MACE-MPA-0 (machine-learned potential) run on Ag2GeTe3 [Cc] finished: unit cell volume (Z = 4) = 777.3 Å³
r²SCAN+rVV10 run on C4H4N4O2 [#14] finished: unit cell volume (Z = 4) = 549.9 Å³, volume per atom = 9.820 Å³
r²SCAN+U run on CrVO5 [Pmn21] finished: unit cell volume = 181.7 Å³, number of formula units Z = 2
PBEsol run on Mg3Ag2In [#123] finished: unit cell volume = 115.1 Å³, number of atoms in the cell = 6, volume per atom = 19.18 Å³
HSE06 run on Ca2MnV2O8 [#12] finished: unit cell volume (Z = 2) = 304.7 Å³
PBE+U run on Eu2Rh3Ag7 [P2/m] finished: unit cell volume = 246.5 Å³, number of atoms in the cell = 12
vdW-DF run on CaAg5 [F-43m] finished: unit cell volume = 523.2 Å³, number of formula units Z = 4, volume per atom = 21.80 Å³
r2SCAN run on ScRh2Ge [#139] finished: unit cell volume (Z = 2) = 119.0 Å³